First-principles data

- trigonal HfTaCN in P3m1, no. 156: PBEsol unit cell volume (Z = 2) 93.42 Å³, volume per atom 11.68 Å³
- orthorhombic CoNi6Cu5 in Immm, no. 71: PET-OMat-S (machine-learned potential) unit cell volume (24 atoms) 267.4 Å³